CsTlY2Se4 [P-6m2]
functional: GGA-PBEsol
unit cell volume (8 atoms): 235.7 Å³

Bi2 Mg3 [#148]
functional: r²SCAN
unit cell volume (hexagonal axes, Z = 12): 1897 Å³